Computed values

[rev-vdW-DF2] Mo1 S2 Se2 W1 (No. 187): cell volume V = 115.0 Å³, number of formula units Z = 1
[LDA] MgMnTe2 (P-4m2) (remark: not the ground state): volume of the conventional unit cell (4 atoms) = 122.1 Å³
[HSE06] Pd1 Sr3 (No. 182): unit-cell volume = 351.9 Å³, number of atoms in the cell = 8
[PBEsol] Ag1 Cu6 Ni1 (No. 25): unit cell volume (8 atoms) = 95.40 Å³
[HSE06] Ta4WCr3N4 (Amm2): volume of the conventional unit cell (24 atoms) = 270.1 Å³
[PBE] B6 Co20 In3 (No. 225): unit-cell volume (Z = 4) = 1210 Å³
[r²SCAN+rVV10] Ba3Ir4Sn4 (I-43m): volume of the conventional unit cell = 553.3 Å³, number of formula units Z = 2
[r²SCAN] Au2 Er2 In1 (No. 127): conventional cell volume (Z = 2) = 226.2 Å³, volume per atom = 22.62 Å³
[r²SCAN] Cu4 P2 Y1 (No. 166): conventional cell volume (hexagonal axes) = 299.9 Å³, number of formula units Z = 3, volume per atom = 14.28 Å³
[r²SCAN] Au3 La4 Li1 (No. 25): conventional cell volume = 224.0 Å³, number of formula units Z = 1, volume per atom = 28.00 Å³
[PBEsol] Nb1 Se8 Ta1 (No. 89): unit cell volume = 220.3 Å³, number of atoms in the cell = 10
[PBE] fluorite-type silicon(IV) oxide: cell volume V = 97.01 Å³, number of formula units Z = 4
[r²SCAN+U] Hg3 Mo1 O6 (No. 206): unit cell volume = 2501 Å³, number of formula units Z = 16, volume per atom = 15.63 Å³
[r²SCAN+SOC] Ag5 Hf1 (No. 123): unit cell volume = 107.7 Å³, number of formula units Z = 1
[r²SCAN] At2 Br3 Cl3 Fr3 I1 (No. 8): volume of the unit cell (24 atoms) = 979.1 Å³
[r²SCAN] Ba1 La1 Mg1 O6 Ru1 (No. 82): unit cell volume (20 atoms) = 253.2 Å³